* Sr2ZnWO6 (I4/m): r2SCAN shifted to the HSE06 gap direct absorption onset at α = 1 μm⁻¹ 4.73 eV, calculated absorption edge offset above Eg 0.13 eV, direct absorption onset at α = 10 μm⁻¹ 4.83 eV, direct-transition absorption coefficient α(589 nm) 0.00 per μm, η_max of an ideal 0.5 μm thick solar cell (direct transitions only) 0.0 %
* Ba₃Mn₂ZrO₉ (P6₃/mmc): r2SCAN+U shifted to the HSE06 gap direct absorption onset at α = 1 μm⁻¹ 4.06 eV, calculated absorption edge offset above Eg 0.16 eV, direct absorption onset at α = 10 μm⁻¹ 4.18 eV, direct-transition absorption coefficient α(589 nm) 0.00 per μm, η_max of an ideal 0.5 μm thick solar cell (direct transitions only) 0.0 %